Simulation summary

We ran r²SCAN on tetragonal Ca2Ag3GaAl4 (No. 115) and found that its ε_2^inter(3 eV) is 12 and its ε_2^inter(5 eV) is 4.3.
We ran r²SCAN on RhSi2 (Cmce) and found that its σ_abs/V for a small spherical nanoparticle in water at λ = 400–700 nm is 16 μm²/μm³ and its σ_abs/V for a small spherical nanoparticle in water at λ = 700–1350 nm is 7.1 μm²/μm³.
When a thin film exposing the (110) face of Ni2AgSi (around 8 Å in thickness, indices relative to the ordered structure's axes) is calculated with HSE06, the calculated band gap is 0.00 eV.
When Hf on the Mo site (site 1 of 2) in trigonal MoN (No. 159) (1/24 substitution) is calculated with r²SCAN, the density of states within about 0.4 eV of the Fermi energy is 0.382 states/eV per atom.
When tetragonal CaSn2Bi (No. 123) is calculated with r2SCAN+rVV10, the σ_abs/V for a small spherical nanoparticle in water at λ = 400–700 nm is 12 μm²/μm³ and the σ_abs/V for a small spherical nanoparticle in water at λ = 700–1350 nm is 2.0 μm²/μm³.
We ran r²SCAN on orthorhombic LaNi (No. 62) and found that its ρλ figure of merit along the worst transport axis is 27.6 ×10⁻¹⁶ Ω m².
When orthorhombic Ba2ScGaTe5 (No. 36) is calculated with r2SCAN+rVV10, the ΔE_hull is 6 meV/atom, the cohesive energy (E_coh) is 4.16 eV per atom, the D_calc is 5.54 g cm⁻³ and the ΔH_f (incl. SOC) is -1.466 eV per atom.
We ran r2SCAN with spin–orbit coupling on rhombohedral Sr2AgO2F (No. 166) and found that its bandgap (r2SCAN, SOC included) is 2.91 eV.
We ran r²SCAN on monoclinic Rb3TlCu2Nb2O2Te6 (No. 4) and found that its D_calc is 4.85 g cm⁻³, its decomposition energy (negative if stable) is 45 meV/atom and its cohesive energy (E_coh) is 3.83 eV per atom.
We ran HSE06 on orthorhombic H4N2SO2 (No. 43) and found that its calculated band gap is 7.28 eV.
When cubic CrRu2Ga (No. 225) (constrained to the CrMn2Ga lattice) is calculated with PET-OMat-S (machine-learned potential), the lowest optical-branch frequency at the BZ center (negative for an imaginary mode) is 232.7 cm-1.
When rhombohedral GaSi2HS (No. 160) is calculated with r2SCAN+rVV10, the formation energy per atom is -0.26 eV per atom.
When Ti2Mn3Al (P4/mmm) is calculated with r²SCAN, the formation energy per atom is -0.21 eV per atom.
When β-Na2S2 (No. 194) is calculated with r²SCAN, the electron–LO-phonon coupling constant α_e is 2.03, the polaron binding energy for electrons is 60 meV, the electron-polaron mass m_pol is 0.79 m₀, the dimensionless Fröhlich hole–phonon coupling constant is 3.84, the polaron binding energy for holes is 117 meV and the polaronic hole mass is 8.5 m₀.
When orthorhombic MnSeO4 (No. 63) is calculated with HSE06, the calculated minimum vertical gap between the valence and conduction bands is 3.94 eV.
When tetragonal BaAg2Sn2 (No. 139) is calculated with r²SCAN, the D_calc is 7.25 g cm⁻³, the decomposition energy (negative if stable) is -13 meV/atom, the cohesive energy (E_coh) is 3.29 eV per atom and the DOS at E_F is 0.35 per eV per atom. Measurements on it find a density of 7.47 g/cm³ (ThCr2Si2 type, X-ray density, X-ray diffraction).
When tetragonal ZnGa2Bi2 (No. 127) is calculated with r²SCAN, the unscreened plasma frequency is 7.21 eV, the √⟨v_F²⟩ is 10.3 ×10⁵ m/s, the ρ_0λ product is 10.4 ×10⁻¹⁶ Ω m², the lowest plasma frequency ω_p is 7.11 eV, the maximum Drude plasma frequency is 7.26 eV and the resistivity × MFP along the best axis is 10.4 ×10⁻¹⁶ Ω m².
We ran r2SCAN+rVV10 with HSE06 band edges on Ibam SiS2(010) on Fdd2 Au2O3(010) and found that its ΔE_v (SiS2 relative to Au2O3) is -0.39 eV and its ΔE_c (SiS2 relative to Au2O3) is 0.98 eV.
We ran HSE06 on C on N's site in Ca3Ga2N4 (C2/c) (site 8f at 0.12 0.33 0.02) and found that its trap level E_t − E_v (0/−1) is 1.09 eV and its trap depth E_c − E_t (0/−1) is 2.09 eV.
When PbCd3Se4 (Cm) is calculated with GLLB-SC, the calculated band gap is 1.78 eV.
We ran r²SCAN on tetragonal LuAlO3 (No. 140) and found that its Bader partial charge averaged over Lu sites is 2.22 e, its Bader partial charge averaged over Al sites is 2.60 e and its Bader partial charge averaged over O sites is -1.61 e.
We ran r²SCAN on monoclinic Na2PdP2O7 (No. 15) and found that its electron effective mass is 6.10 m₀.
When WTe2 (P-6m2) is calculated with r2SCAN+rVV10 shifted to the HSE06 gap, the refractive index extrapolated to infinite wavelength is 3.53, the electronic contribution to the dielectric constant is 12.4, the refractive index n (λ = 589 nm) is 4.42, the double refraction at long wavelengths is 0.880, the optical birefringence at 589 nm is 1.666 and the photon energy at which the direct absorption coefficient reaches 1 μm⁻¹ is 1.45 eV.
When rhombohedral Sr3NiPd8 (No. 160) is calculated with PBEsol, the formation energy per atom is -0.45 eV per atom.